DFT results

formula, symmetry, theory, result
Sr2Pd4InGa3, P-4m2, r2SCAN, energy above the ground-state hull 38 meV atom⁻¹; E_coh 3.83 eV per atom; total density of states (TDOS) at EF 0.50 per eV per atom; bare Sommerfeld coefficient 11.7 mJ/(mol K²); D_calc 7.40 g cm⁻³
VWTe4, Cm, r²SCAN+rVV10, energy above the ground-state hull 96 meV atom⁻¹; E_coh 4.13 eV per atom; total density of states (TDOS) at EF 0.30 per eV per atom; bare Sommerfeld coefficient 4.20 mJ/(mol K²); D_calc 8.25 g cm⁻³; energy of formation including the spin-orbit interaction -0.224 eV per atom
La2Au4Ga3Al, P-4m2, r2SCAN, energy above the ground-state hull 3 meV atom⁻¹; E_coh 4.15 eV per atom; total density of states (TDOS) at EF 0.53 per eV per atom; bare Sommerfeld coefficient 12.6 mJ/(mol K²); D_calc 10.39 g cm⁻³; energy of formation including the spin-orbit interaction -0.807 eV per atom
Ti4MoC4N, R-3m, r2SCAN, energy above the ground-state hull 57 meV atom⁻¹; E_coh 6.96 eV per atom; total density of states (TDOS) at EF 0.34 per eV per atom; bare Sommerfeld coefficient 7.9 mJ/(mol K²); D_calc 5.79 g cm⁻³
ScZrRh, Cmcm, r2SCAN, energy above the ground-state hull 67 meV atom⁻¹; E_coh 5.70 eV per atom; total density of states (TDOS) at EF 0.68 per eV per atom; bare Sommerfeld coefficient 4.83 mJ/(mol K²); D_calc 6.97 g cm⁻³
Y2Hf2Sn2N, I4/mmm, r2SCAN, energy above the ground-state hull 38 meV atom⁻¹; E_coh 5.67 eV per atom; total density of states (TDOS) at EF 0.69 per eV per atom; bare Sommerfeld coefficient 11.34 mJ/(mol K²); D_calc 8.45 g cm⁻³; energy of formation including the spin-orbit interaction -1.059 eV per atom
Sr2RhZrO6, C2/m, r2SCAN, energy above the ground-state hull 0.0 meV atom⁻¹; E_coh 5.91 eV per atom; total density of states (TDOS) at EF 0.38 per eV per atom; bare Sommerfeld coefficient 8.9 mJ/(mol K²); D_calc 5.98 g cm⁻³
YCu2Zn4, I4/mmm, r2SCAN, energy above the ground-state hull 65 meV atom⁻¹; E_coh 2.80 eV per atom; total density of states (TDOS) at EF 0.29 per eV per atom; bare Sommerfeld coefficient 4.83 mJ/(mol K²); D_calc 7.51 g cm⁻³